Simulation summary

Q: What does PBEsol+DMFT give for Co$_{5}$Al$_{2}$ in R$\bar{3}$m, No. 166?
A: The electronic heat capacity coefficient γ is 151.97 mJ/(mol K²).